Calculated properties

amorphous Hf0.62La0.38Ox was studied in r²SCAN+rVV10 (remark: a learned potential made the glass), where its mean Z*_Hf equals 4.84 e, its mean Z*_La equals 4.25 e and its mean Z*_O equals -2.55 e.

Within r²SCAN+rVV10, amorphous silicon yttrium magnesium aluminum oxynitride (Si0.52Y0.21Mg0.17Al0.1O1.218N0.305) (remark: a learned potential made the glass) is found to have a mean Z*_Al of 2.83 e, a mean Z*_Mg of 2.10 e, a mean Z*_N of -2.24 e, a mean Z*_O of -1.94 e, a mean Z*_Si of 3.15 e and a mean Z*_Y of 3.63 e.

Within r²SCAN+rVV10, amorphous S0.68Sb0.24Ge0.08 (remark: a learned potential made the glass) is found to have a mean Z*_Ge of 2.74 e, a mean Z*_S of -1.44 e and a mean Z*_Sb of 3.18 e.

Within r²SCAN+rVV10, amorphous silicon yttrium lanthanum oxynitride (Si0.71Y0.2La0.09O1.087N0.512) (remark: a learned potential made the glass) is found to have a mean Z*_La of 3.97 e, a mean Z*_N of -2.33 e, a mean Z*_O of -1.99 e, a mean Z*_Si of 3.19 e and a mean Z*_Y of 3.74 e.

Within r²SCAN+rVV10, amorphous ZrTiHfOx (Zr:Ti:Hf = 67:21:12) (remark: a learned potential made the glass) is found to have a mean Z*_Hf of 5.17 e, a mean Z*_O of -2.58 e, a mean Z*_Ti of 4.79 e and a mean Z*_Zr of 5.28 e.

Within r²SCAN+rVV10, amorphous Hf0.38Ba0.37Zr0.25Ox (remark: a learned potential made the glass) is found to have a mean Z*_Ba of 2.78 e, a mean Z*_Hf of 4.53 e, a mean Z*_O of -2.41 e and a mean Z*_Zr of 4.72 e.

Within r²SCAN+rVV10, amorphous SiCNH (atomic ratio Si:C:N:H = 30:17:5:48, density 2.214 g/cm³) (remark: a learned potential made the glass) is found to have a mean Z*_C of -2.22 e, a mean Z*_H of -0.41 e, a mean Z*_N of -2.60 e and a mean Z*_Si of 2.37 e.

Within r²SCAN+rVV10, amorphous Se0.81Si0.14Ge0.05 (remark: a learned potential made the glass) is found to have a mean Z*_Ge of 2.32 e, a mean Z*_Se of -0.54 e and a mean Z*_Si of 2.30 e.

amorphous Ti83Al17 oxide was studied in r²SCAN+rVV10 (remark: a learned potential made the glass), where its mean Z*_Al equals 3.35 e, its mean Z*_O equals -2.55 e and its mean Z*_Ti equals 5.18 e.

amorphous In0.85Si0.15Ox was studied in r²SCAN+rVV10 (remark: a learned potential made the glass), where its mean Z*_In equals 3.25 e, its mean Z*_O equals -2.06 e and its mean Z*_Si equals 3.25 e.

amorphous Zn0.5Ga0.23Sn0.15W0.12Ox was studied in r²SCAN+rVV10 (remark: a learned potential made the glass), where its mean Z*_Ga equals 3.00 e, its mean Z*_O equals -2.02 e, its mean Z*_Sn equals 4.05 e, its mean Z*_W equals 5.28 e and its mean Z*_Zn equals 2.22 e.

Within r²SCAN+rVV10, amorphous S0.85Ge0.15 (remark: a learned potential made the glass) is found to have a mean Z*_Ge of 2.37 e and a mean Z*_S of -0.42 e.

Within r²SCAN+rVV10, amorphous Hf80Zr20 oxynitride with 50% N (remark: a learned potential made the glass) is found to have a mean Z*_Hf of 4.94 e, a mean Z*_N of -3.40 e, a mean Z*_O of -2.78 e and a mean Z*_Zr of 5.01 e.

Within r²SCAN+rVV10, melt-quenched amorphous GeSbTeSe (atomic ratio Ge:Sb:Te:Se = 22:22:32:24) (remark: a learned potential made the glass) is found to have a mean Z*_Ge of 2.25 e, a mean Z*_Sb of 2.81 e, a mean Z*_Se of -2.16 e and a mean Z*_Te of -1.82 e.

amorphous As0.4Te0.33Se0.27 was studied in r²SCAN+rVV10 (remark: a learned potential made the glass), where its mean Z*_As equals 1.27 e, its mean Z*_Se equals -1.37 e and its mean Z*_Te equals -0.41 e.